Calculated properties

crystal	space group	case	functional	remark	result
Ir₃Sc	I4/mmm	-	r2SCAN	-	electrons per atom (filled shells, Sc 3d) 1.9; band centre from the Fermi level (filled shells, Sc 3d) -2.92 eV; electrons per atom (filled shells, Ir 5d) 7.9; band centre from the Fermi level (filled shells, Ir 5d) -3.06 eV
Zr2GaC	P63/mmc	-	PBEsol	-	bulk modulus 137 GPa
C6H4F4Br2Bi2	P-1	-	r2SCAN+D3(BJ)	doubtful	hole mass (harmonic mean over directions) 1.800 m_e
MgS	R3m	-	r2SCAN	-	rms displacement at 298 K (Mg, c) 0.114 Å; rms displacement at 298 K (Mg, perpendicular to c) 0.110 Å; rms displacement at 298 K (S, c) 0.106 Å; rms displacement at 298 K (S, perpendicular to c) 0.104 Å
Ni₁₂Yb₂P₇	P-6	-	revPBE+D3	-	longitudinal speed of sound 5.90 km/s; transverse speed of sound 3.05 km/s; Debye temperature 448 K
Cc Ga2S3(010) on I-42d MgSiAs2(110)	-	-	r2SCAN+rVV10	-	shortest distance across 2.28 Å
Zn₂CoSi	P6₃/mmc	-	r2SCAN	-	resistivity times mean free path along worst axis 54.8 ×10⁻¹⁶ Ω m²
VNbS₃	P-3c1	-	r2SCAN+rVV10	-	energy above competing phases 11 meV/atom; states at Fermi level 0.02 per eV per atom
Ba₃CO₃Cl₄(001) surface	Pnma	Cl-terminated, with Ba beneath	r2SCAN	-	empty surface states below conduction bottom 0.20 eV; tensile surface stress averaged over directions 0.4 N/m
MgZnAl	Pnma	-	r2SCAN	-	unscreened plasma energy of free electrons 5.95 eV; least unscreened plasma energy over polarisations 4.48 eV; lowest plasmon 13.27 eV; plasmonic quality −ε1/ε2 at 633 nm 0.34; sunlight absorbed by an opaque piece 25 %; daylight through a 10 nm film 9 %
Co2Cu5Ni5	C2/m	-	HSE06	-	computed band gap 0.00 eV
Pm-3m YZn(110) on P-3m1 Mg3Nb6O11(11-20)	-	-	r2SCAN+rVV10 with HSE06 band edges	this method failed a lab check: a barrier's change between two metals on one substrate	electron barrier 0.62 eV; hole barrier 0.56 eV